Computed values

Task: estimate the r2SCAN meta-GGA result for Tl2AsBi (I-42d, No. 122).
Answer: unit cell volume (16 atoms) 569.9 Å³

Task: estimate the r2SCAN meta-GGA result for Ga4N (Pm-3m, No. 221).
Answer: cell volume V 79.21 Å³ and number of formula units Z 1

Q: What does DFT (PBE) give for Ta4Pt5Sn5 (I-4, No. 82)?
A: The conventional cell volume is 614.0 Å³ and the number of atoms in the cell is 28.

Task: estimate the r2SCAN meta-GGA result for Hg2AuSbF6 (R3, No. 146).
Answer: cell volume (hexagonal axes, 30 atoms) 471.3 Å³

Q: What does HSE06 hybrid DFT give for Co5Al3 (P3m1) (remark: doubtful)?
A: The unit-cell volume is 103.1 Å³ and the number of atoms in the cell is 8.

Q: What does PET-OMat-S+D3(BJ) (machine-learned potential) give for AlB5N6 (Amm2, No. 38)?
A: The cell volume V (24 atoms) is 225.8 Å³.

Task: estimate the r2SCAN meta-GGA result for Na2Ag3O4 (C2/m, No. 12).
Answer: volume of the conventional unit cell 267.7 Å³, number of formula units Z 2 and volume per atom 14.87 Å³

Q: What does AM05 give for L21 Ru2MnSi?
A: The conventional cell volume (Z = 4) is 198.7 Å³.

Q: What does rev-vdW-DF2 give for AlAsO3 (Pnma, No. 62)?
A: The unit cell volume (20 atoms) is 198.8 Å³.

Q: What does rev-vdW-DF2 give for W2Mo2SeTe7 (Pm)?
A: The unit cell volume is 298.2 Å³ and the number of atoms in the cell is 12.

Task: estimate the r2SCAN+rVV10 result for CaCl2 (P4_2/nmc, No. 137).
Answer: unit cell volume (6 atoms) 148.2 Å³

Q: What does DFT (PBE) give for Hf2VO5 (Cmcm, No. 63)?
A: The unit cell volume (32 atoms) is 434.2 Å³.

Task: estimate the optB88-vdW result for Ge5Te4I2 (Cm, No. 8).
Answer: unit cell volume (Z = 2) 673.0 Å³ and volume per atom 30.59 Å³

Q: What does DFT (PBEsol) give for DyTaO4 (P2/c, No. 13) (remark: not the ground state)?
A: The unit cell volume is 146.4 Å³, the number of formula units Z is 2 and the volume per atom is 12.20 Å³.

Task: estimate the MACE-MPA-0 (machine-learned potential) result for LuIn2GaO6 (P-6m2).
Answer: cell volume V 131.8 Å³ and number of atoms in the cell 10

Task: estimate the GAM result for U3ReO12 (Im-3m, No. 229).
Answer: cell volume (Z = 2) 547.2 Å³

Q: What does r2SCAN meta-GGA give for Mg4Cu4Sn3Ge (P-43m, No. 215)?
A: The unit cell volume is 228.0 Å³ and the number of formula units Z is 1.

Task: estimate the r2SCAN+D3(BJ)-ATM result for TiIn7 (Fm-3m, No. 225).
Answer: unit cell volume 740.6 Å³, number of atoms in the cell 32 and volume per atom 23.14 Å³

Q: What does DFT (PBEsol) give for Pd4Co4Si3Ge (Pm, No. 6)?
A: The unit cell volume is 148.1 Å³ and the number of formula units Z is 1.

Q: What does r2SCAN meta-GGA give for Sr2Rh (Fm-3m, No. 225)?
A: The unit cell volume is 388.3 Å³ and the number of atoms in the cell is 12.

Task: estimate the DFT (PBE) result for Ac2O2Se (P-3m1, No. 164).
Answer: unit cell volume 116.4 Å³ and number of formula units Z 1

Q: What does r2SCAN+U give for NaCoMn2O6 (P1, No. 1)?
A: The volume of the unit cell is 118.6 Å³ and the number of formula units Z is 1.

Q: What does r2SCAN meta-GGA give for NiZr4S8 (P3m1, No. 156)?
A: The unit cell volume is 274.2 Å³, the number of atoms in the cell is 13 and the volume per atom is 21.09 Å³.

Q: What does DFT (PBEsol) give for YGa2ScN4 (Pmm2)?
A: The volume of the unit cell (Z = 1) is 108.7 Å³.

Task: estimate the DFT (PBEsol) result for Mg2Zn3S5 (Imm2, No. 44).
Answer: unit cell volume (20 atoms) 409.8 Å³

Q: What does r2SCAN meta-GGA give for BaAg2Ge2 (I4/mmm, No. 139)?
A: The volume of the unit cell is 229.9 Å³, the number of atoms in the cell is 10 and the volume per atom is 22.99 Å³.

Q: What does PET-OMAD-S (machine-learned potential) give for MgScZr6Si8 (C2, No. 5)?
A: The volume of the conventional unit cell (Z = 2) is 554.5 Å³ and the volume per atom is 17.33 Å³.

Task: estimate the SevenNet-0 (machine-learned potential) result for NiAgIn4 (I422).
Answer: conventional cell volume 254.5 Å³ and number of formula units Z 2

Task: estimate the rev-vdW-DF2 result for YHfNi2 (P4/mmm, No. 123).
Answer: conventional cell volume (4 atoms) 69.38 Å³ and volume per atom 17.34 Å³

Task: estimate the r2SCAN meta-GGA result for Ba3SrCu2Se4 (P3, No. 143).
Answer: unit cell volume 2417 Å³, number of formula units Z 8 and volume per atom 30.21 Å³

Task: estimate the r2SCAN+D4 result for HfMo7S16 (Cm, No. 8).
Answer: unit cell volume 883.7 Å³ and number of formula units Z 2

Q: What does SevenNet-l3i5 (machine-learned potential) give for Ag2CuPbTe4 (I-42m)?
A: The volume of the unit cell (Z = 2) is 527.4 Å³.